{"compound": "CsI₂", "space_group": "C2/m", "method": "HSEsol", "unit cell volume (Z = 4) [Å³]": 643.0}
{"compound": "AlTi₃V₅", "space_group": "Imm2", "method": "r2SCAN", "unit cell volume (Z = 2) [Å³]": 275.9}
{"compound": "InPoBr", "space_group": "Pmmn", "method": "r2SCAN", "unit cell volume [Å³]": 210.6, "number of formula units Z": 2, "volume per atom [Å³]": 35.10}
{"compound": "ScIrO3", "space_group": "R-3", "method": "r2SCAN", "unit cell volume (hexagonal axes) [Å³]": 338.7, "number of formula units Z": 6}
{"compound": "CdPd₂Zn₆", "space_group": "P6̄2m", "method": "PBEsol", "unit cell volume [Å³]": 133.3, "number of formula units Z": 1}
{"compound": "LaMnSbO6", "space_group": "P312", "method": "HSE06", "unit cell volume (Z = 1) [Å³]": 118.0}
{"compound": "BrCa₂Cl₂O₂", "space_group": "C2/m", "method": "vdW-DF3-opt2", "unit cell volume (14 atoms) [Å³]": 294.5}
{"compound": "SiO₂ (silicon(IV) oxide)", "space_group": "F4̄3m", "method": "PBE", "unit cell volume (Z = 20) [Å³]": 1471}
{"compound": "As₃Ga₄P", "space_group": "Pmm2", "method": "PBEsol", "unit cell volume [Å³]": 175.9, "number of formula units Z": 1, "volume per atom [Å³]": 21.99}
{"compound": "F₆FeTi", "space_group": "R3̄", "method": "r2SCAN+rVV10", "unit cell volume (hexagonal axes) [Å³]": 300.0, "number of atoms in the cell": 24, "volume per atom [Å³]": 12.50}
{"compound": "MgO₂₈STi₇V₇", "space_group": "P1", "method": "r2SCAN+U", "unit cell volume [Å³]": 537.2, "number of atoms in the cell": 44}
{"compound": "Au₂Cs₂Pt", "space_group": "Cmce", "method": "r2SCAN+rVV10", "unit cell volume (20 atoms) [Å³]": 587.8, "volume per atom [Å³]": 29.39}
{"compound": "AlO₆Sc₃", "space_group": "R3", "method": "MACE-MPA-0 (machine-learned potential)", "unit cell volume (hexagonal axes, 30 atoms) [Å³]": 331.9}
{"compound": "Cd₅Mg₂Te₇", "space_group": "R3m", "method": "MACE-MPA-0+D3(BJ) (machine-learned potential)", "unit cell volume (hexagonal axes, Z = 3) [Å³]": 1450}
{"compound": "AlN₄Sc₂Y", "space_group": "Cm", "method": "PET-OMat-S (machine-learned potential)", "unit cell volume (16 atoms) [Å³]": 187.8}
{"compound": "GeW", "space_group": "P4/mmm", "method": "r2SCAN", "unit cell volume (8 atoms) [Å³]": 121.8, "volume per atom [Å³]": 15.23}
{"compound": "AlCsCuF₆", "space_group": "Imma", "method": "r2SCAN+U", "unit cell volume [Å³]": 515.5, "number of atoms in the cell": 36}
{"compound": "ZrSn2CuN", "space_group": "P4/mmm", "method": "r2SCAN", "unit cell volume [Å³]": 93.33, "number of atoms in the cell": 5, "volume per atom [Å³]": 18.67}
{"compound": "NiAs-type AlAs", "space_group": "P63/mmc", "method": "LDA", "unit cell volume [Å³]": 70.49, "number of atoms in the cell": 4, "volume per atom [Å³]": 17.62}
{"compound": "IrLaRuSi₂", "space_group": "P4/nmm", "method": "r2SCAN", "unit cell volume (Z = 2) [Å³]": 176.3}
{"compound": "AgBa₄O₈Zr", "space_group": "Cmmm", "method": "r2SCAN", "unit cell volume [Å³]": 463.4, "number of formula units Z": 2}
{"compound": "Bi₂Br₅I", "space_group": "P1", "method": "SCAN+rVV10", "unit cell volume (8 atoms) [Å³]": 291.9, "volume per atom [Å³]": 36.49}
{"compound": "C₂HfSi", "space_group": "P3m1", "method": "PET-OMat-S (machine-learned potential)", "unit cell volume [Å³]": 212.4, "number of formula units Z": 4}
{"compound": "Ge₁₃Si₃", "space_group": "Cm", "method": "PBE", "unit cell volume (32 atoms) [Å³]": 743.1, "volume per atom [Å³]": 23.22}
{"compound": "RhGa3", "space_group": "P42/mnm", "method": "vdW-DF-cx", "unit cell volume [Å³]": 276.6, "number of formula units Z": 4, "volume per atom [Å³]": 17.29}
{"compound": "C₄Cl₃CoGeO₄", "space_group": "R3", "method": "rVV10", "unit cell volume (hexagonal axes, 39 atoms) [Å³]": 742.2}
{"compound": "Ca₂O₄S₂TiZr", "space_group": "I4mm", "method": "LDA", "unit cell volume [Å³]": 314.5, "number of formula units Z": 2, "volume per atom [Å³]": 15.73}
{"compound": "LiInBr2", "space_group": "I-42d", "method": "r2SCAN", "unit cell volume [Å³]": 474.7, "number of atoms in the cell": 16, "volume per atom [Å³]": 29.67}
{"compound": "cubic Laves phase Pt₂Yb", "method": "r2SCAN-L", "unit cell volume (24 atoms) [Å³]": 444.7}
{"compound": "Ge₂HfO₈Ti", "space_group": "I4̄", "method": "MACE-MPA-0+D3(BJ) (machine-learned potential)", "unit cell volume [Å³]": 239.2, "number of formula units Z": 2, "volume per atom [Å³]": 9.966}
{"compound": "AgTi₂Zr₂", "space_group": "Cmmm", "method": "HSE06", "unit cell volume (20 atoms) [Å³]": 394.7}
{"compound": "Rh3PtNi2Al6", "space_group": "P4mm", "method": "AM05", "unit cell volume (12 atoms) [Å³]": 154.4}